Computed values

| compound | symmetry | case | theory | electronic heat capacity coefficient γ [mJ/(mol K²)] |
|---|---|---|---|---|
| Cr₃Co | Pm-3n, no. 223 | - | PBEsol+DMFT | 26.460 |
| tetragonal perovskite SrNbO₃ | I4/mcm, no. 140 | (100) facet, t_film = 5.7 Å | PBEsol+DMFT | 13.960 |